DFT results

Q: What does SevenNet-l3i5 (machine-learned potential) give for PbAl2SnO6 (Amm2)?
A: The unit cell volume (Z = 2) is 234.4 Å³.

Task: estimate the PET-OMat-S (machine-learned potential) result for Ni<sub>2</sub>InZn (I4/mmm).
Answer: unit cell volume (Z = 2) 110.8 Å³ and volume per atom 13.85 Å³

Q: What does rVV10 give for HfZrTiTeO<sub>5</sub> (P1)?
A: The unit cell volume (Z = 1) is 158.7 Å³ and the volume per atom is 17.64 Å³.

Task: estimate the r2SCANh result for Ca<sub>7</sub>Ta<sub>16</sub>TeO<sub>48</sub> (I-42m).
Answer: unit cell volume 1862 Å³ and number of formula units Z 2

Q: What does DFT-HSE06 give for SrInAs (P-6m2)?
A: The unit cell volume (3 atoms) is 86.90 Å³.

Task: estimate the r2SCAN+rVV10 result for InSn<sub>3</sub>GeTe<sub>5</sub> (R3m).
Answer: unit cell volume (hexagonal axes) 901.2 Å³ and number of atoms in the cell 30

Task: estimate the r2SCAN+rVV10 result for CsLiBe<sub>2</sub>I<sub>4</sub>Cl<sub>2</sub> (P1).
Answer: unit cell volume 320.7 Å³ and number of formula units Z 1

Q: What does DFT-r2SCAN give for PtAg<sub>5</sub> (P-62m)?
A: The unit cell volume (Z = 1) is 101.3 Å³.

Task: estimate the PET-OMat-S (machine-learned potential) result for ZrTi<sub>3</sub>Si<sub>3</sub>Ge (Pm).
Answer: unit cell volume 128.1 Å³ and number of formula units Z 1

Q: What does DFT-r2SCAN give for delta2-MoN?
A: The unit cell volume (Z = 2) is 40.02 Å³.

Task: estimate the DFT-PBE result for wurtzite AlSb.
Answer: unit cell volume (Z = 2) 120.1 Å³ and volume per atom 30.04 Å³

Q: What does DFT-r2SCAN give for 2H-SiC?
A: The unit cell volume (Z = 2) is 41.31 Å³.

Task: estimate the PET-OMat-S+D3(BJ) (machine-learned potential) result for Bi<sub>4</sub>Sb<sub>2</sub>S<sub>2</sub>Te<sub>7</sub> (P1).
Answer: unit cell volume (15 atoms) 468.9 Å³

Task: estimate the DFT-PBE result for SnSi<sub>7</sub> (R3m).
Answer: unit cell volume (hexagonal axes, 24 atoms) 532.9 Å³

Q: What does optB88-vdW give for AgRu<sub>2</sub> (P6<sub>3</sub>/mmc)?
A: The unit cell volume (Z = 2) is 91.90 Å³.

Q: What does DFT-r2SCAN give for Mn<sub>6</sub>Rh<sub>5</sub>Al (Cmmm)?
A: The unit cell volume (24 atoms) is 330.7 Å³.

Task: estimate the DFT-HSE06 result for Na6MgBr8 (Fm-3m).
Answer: unit cell volume (60 atoms) 1694 Å³ and volume per atom 28.23 Å³

Task: estimate the PET-OMAD-S (machine-learned potential) result for BaAg<sub>2</sub>Ge<sub>2</sub> (I4/mmm).
Answer: unit cell volume (Z = 2) 221.3 Å³ and volume per atom 22.13 Å³

Task: estimate the PET-OMAD-S+D3(BJ) (machine-learned potential) result for wurtzite ZnTe (P6<sub>3</sub>mc).
Answer: unit cell volume (4 atoms) 107.9 Å³

Q: What does DFT-r2SCAN give for NaSr<sub>2</sub>Th<sub>2</sub>Os<sub>6</sub>Si<sub>6</sub> (I4/mmm)?
A: The unit cell volume (Z = 2) is 710.3 Å³.

Q: What does DFT-r2SCAN give for MgIn<sub>2</sub>GeN<sub>4</sub> (I-42m)?
A: The unit cell volume is 217.6 Å³ and the number of atoms in the cell is 16.

Q: What does DFT-HSE06 give for Pb<sub>2</sub>SnSSe<sub>2</sub> (P-3m1)?
A: The unit cell volume is 166.2 Å³, the number of formula units Z is 1 and the volume per atom is 27.70 Å³.

Q: What does DFT-PBE give for In<sub>2</sub>GaAlN<sub>4</sub> (Cm)?
A: The unit cell volume is 214.9 Å³ and the number of formula units Z is 2.

Q: What does DFT-PBEsol give for Ti<sub>4</sub>Si<sub>3</sub>Ge (Fmmm)?
A: The unit cell volume is 463.4 Å³ and the number of formula units Z is 4.